{"formula": "C12H14O6", "sg": "C2221", "xc": "r2SCAN+rVV10", "formation energy relative to the convex hull [meV/atom]": 196, "E_coh per atom [eV per atom]": 4.87, "crystal density [g cm⁻³]": 1.51}
{"formula": "TlHfS₂Cl", "sg": "P2₁/m", "xc": "r2SCAN+rVV10", "formation energy relative to the convex hull [meV/atom]": 7, "E_coh per atom [eV per atom]": 4.86, "crystal density [g cm⁻³]": 6.23, "DFT+SOC formation energy [eV per atom]": -1.526}
{"formula": "CaC₂", "sg": "Immm", "observed": "CaC2 (triclinic): density 2.2 g/cm³ (pycnometric)", "xc": "r2SCAN", "formation energy relative to the convex hull [meV/atom]": 97, "E_coh per atom [eV per atom]": 5.91, "crystal density [g cm⁻³]": 2.17}
{"formula": "Si(SeO₃)₂", "sg": "P2₁/c", "xc": "r2SCAN", "formation energy relative to the convex hull [meV/atom]": 13, "E_coh per atom [eV per atom]": 4.44, "crystal density [g cm⁻³]": 3.96}
{"formula": "K₂Zr₃Cl₉", "sg": "C2/m", "xc": "r2SCAN+rVV10", "formation energy relative to the convex hull [meV/atom]": 41, "E_coh per atom [eV per atom]": 4.38, "crystal density [g cm⁻³]": 3.00}
{"formula": "NaCuScCl5", "sg": "C2/c", "xc": "r2SCAN", "formation energy relative to the convex hull [meV/atom]": 35, "E_coh per atom [eV per atom]": 3.80, "crystal density [g cm⁻³]": 2.66}
{"formula": "Rb8AuI4Cl3", "sg": "R-3m", "xc": "r2SCAN+rVV10", "formation energy relative to the convex hull [meV/atom]": 30, "E_coh per atom [eV per atom]": 2.98, "crystal density [g cm⁻³]": 3.69, "DFT+SOC formation energy [eV per atom]": -1.698}
{"formula": "Sb₃SeCl₇", "sg": "Cm", "xc": "r2SCAN+rVV10", "formation energy relative to the convex hull [meV/atom]": 61, "E_coh per atom [eV per atom]": 2.76, "crystal density [g cm⁻³]": 3.37, "DFT+SOC formation energy [eV per atom]": -0.909}